First-principles data

O6Ta2V (C2/m, monoclinic)
functional: r2SCAN+U
average electron effective mass: 1.40 m_e

BaGe2Pt2 (I4/mmm, tetragonal)
functional: r²SCAN
free-carrier plasma energy without interband screening: 5.31 eV
lowest principal unscreened plasma frequency: 2.93 eV
lowest plasmon frequency: 12.20 eV
LSPR quality factor −ε′/ε″ (λ = 633 nm): 0.62
fraction of incident sunlight absorbed by an opaque specimen: 37 %
light transmittance τv of a 10 nm layer: 37 %

Cd2MgTe3 (Cc, monoclinic)
functional: r2SCAN+rVV10
electric field gradient Vzz at Mg: -0.048 ×10²¹ V/m²
electric field gradient asymmetry η at the magnesium nucleus: 0.36
Mg quadrupolar coupling constant CQ (absolute value): 0.232 MHz
highest nuclear quadrupole resonance frequency of magnesium: 0.068 MHz

AuBaIn2Sn (I4mm, tetragonal)
functional: r²SCAN
CIE 1976 lightness: 81
CIELAB a*: 4
yellowness (b*): -2
CIELAB chroma C*: 4

Cl8Cu3Pd (C2/m, monoclinic)
functional: r2SCAN+U+rVV10
mean Bader effective charge QB of Cu: 1.00 e
mean Bader effective charge QB of Pd: 0.71 e
mean Bader effective charge QB of Cl: -0.46 e

AlGa5Y (P4/mmm, tetragonal)
functional: r²SCAN
N_4d(EF) of Y in states/(eV·Y atom): 0.40
N_4s(EF) of Ga in states/(eV·Ga atom): 0.10
N_4p(EF) of Ga in states/(eV·Ga atom): 0.26
N_3p(EF) of Al in states/(eV·Al atom): 0.11

Au4Mg3Zn4 (Immm, orthorhombic)
functional: r²SCAN
average QTAIM atomic volume of Mg: 6.1 Å³
average QTAIM atomic volume of Au: 27.8 Å³
average QTAIM atomic volume of Zn: 16.1 Å³

Tl2NpF6 (Cmcm)
functional: r²SCAN
magnitude of the Np spin magnetic moment with spin-orbit coupling: 2.43 μB

Ag2Zn5 (R-3m, rhombohedral)
functional: r²SCAN
free-carrier plasma energy without interband screening: 8.48 eV
lowest principal unscreened plasma frequency: 8.22 eV
lowest plasmon frequency: 10.75 eV
LSPR quality factor −ε′/ε″ (λ = 633 nm): 0.86
fraction of incident sunlight absorbed by an opaque specimen: 22 %
light transmittance τv of a 10 nm layer: 16 %

Hf2Si/3C-SiC(110) contact
functional: r2SCAN with HSE06 band edges
remark: this method failed its lab check
Schottky barrier Φn: 0.44 eV
Schottky barrier Φp: 1.79 eV

Ag2Br2ClCs (Cmcm, orthorhombic)
functional: r2SCAN+rVV10
mean Bader effective charge QB of Cs: 0.86 e
mean Bader effective charge QB of Ag: 0.46 e
mean Bader effective charge QB of Br: -0.58 e
mean Bader effective charge QB of Cl: -0.63 e

NiSb2Y (P4/nmm, tetragonal)
functional: r²SCAN
average QTAIM atomic volume of Y: 16.1 Å³
average QTAIM atomic volume of Ni: 14.6 Å³
average QTAIM atomic volume of Sb: 29.2 Å³